At the r²SCAN level, α-PbO2 in Pbcn shows a Fermi-level DOS including spin-orbit effects of 0.02 per eV per atom.
According to r²SCAN, the lanthanum palladium antimonide La3Pd7Sb4 in C2/m has a Fermi-level DOS including spin-orbit effects of 0.48 per eV per atom.
According to r²SCAN, the titanium gallium antimonide Ti10Ga3Sb3 in P-62m has a Fermi-level DOS including spin-orbit effects of 0.61 per eV per atom.
According to r²SCAN, the Y-Au-Al compound Y3Au3Al8 in C2/m has a Fermi-level DOS including spin-orbit effects of 0.44 per eV per atom.
At the r2SCAN+rVV10 level, GeNbTe in P4/nmm shows a Fermi-level DOS including spin-orbit effects of 0.48 per eV per atom.
According to r²SCAN, Sc10Ge3Sb3 in P-62m has a Fermi-level DOS including spin-orbit effects of 0.71 per eV per atom.
According to r²SCAN, the Ba-Ir-Cu-Al compound Ba2IrCuAl4 in Amm2 has a Fermi-level DOS including spin-orbit effects of 0.52 per eV per atom.
According to r²SCAN, the Sr-Mg-Au compound SrMg11Au in C2/m has a Fermi-level DOS including spin-orbit effects of 0.48 per eV per atom.
According to r²SCAN, RhPt2Ag in R-3m has a Fermi-level DOS including spin-orbit effects of 0.98 per eV per atom.
At the r²SCAN level, CaAu11In in C2/m shows a Fermi-level DOS including spin-orbit effects of 0.29 per eV per atom.
At the r²SCAN level, the La-Ta-Sn compound LaTa6Sn6 in P6/mmm shows a Fermi-level DOS including spin-orbit effects of 0.21 per eV per atom.
At the r²SCAN level, the Ta-Nb-Sn compound Ta3Nb4Sn in P4/mmm shows a Fermi-level DOS including spin-orbit effects of 0.93 per eV per atom.
According to r²SCAN, Ca3Rh6Sn5 in Pmmn has a Fermi-level DOS including spin-orbit effects of 0.34 per eV per atom.
At the r²SCAN level, Sr2MgSbO6 in Fm-3m shows a Fermi-level DOS including spin-orbit effects of 0.40 per eV per atom.
At the r²SCAN level, CaGaTeO5 in C2/c shows a Fermi-level DOS including spin-orbit effects of 0.11 per eV per atom.
At the r2SCAN+rVV10 level, the barium silver zinc antimonide Ba3Ag2Zn2Sb4 in P-3m1 shows a Fermi-level DOS including spin-orbit effects of 0.04 per eV per atom.
At the r²SCAN level, Pd15InBi4 in P4/mmm shows a Fermi-level DOS including spin-orbit effects of 0.60 per eV per atom.
According to r²SCAN, Ba4Au2In in Cmmm has a Fermi-level DOS including spin-orbit effects of 0.88 per eV per atom.
According to r²SCAN, the hafnium tantalum nitride HfTaN2 in Pbcm has a Fermi-level DOS including spin-orbit effects of 0.28 per eV per atom and a cohesive energy per atom with spin-orbit coupling (SOC) of 7.31 eV atom⁻¹.
According to r²SCAN, Mg4MnPt5 in P4/mmm has a Fermi-level DOS including spin-orbit effects of 0.23 per eV per atom and a cohesive energy per atom with spin-orbit coupling (SOC) of 4.42 eV atom⁻¹.
According to r²SCAN, the barium strontium bismuth oxide BaSr2BiO6 in P21/c has a Fermi-level DOS including spin-orbit effects of 0.29 per eV per atom.
According to r²SCAN, Fe6Ni5Ir in Cmmm has a Fermi-level DOS including spin-orbit effects of 0.71 per eV per atom and a cohesive energy per atom with spin-orbit coupling (SOC) of 4.83 eV atom⁻¹.
At the r²SCAN level, Fe2Ni8Sn in C2/m shows a Fermi-level DOS including spin-orbit effects of 0.72 per eV per atom.
According to r2SCAN+rVV10, Sr2IrSbN in P4/mmm has a Fermi-level DOS including spin-orbit effects of 0.42 per eV per atom.